| Compound | Symmetry | Functional | Electron-phonon resistivity at 300 K [μΩ-cm] |
|---|---|---|---|
| HfCuGe | I4/mmm | DFT-r2SCAN | 12.0 |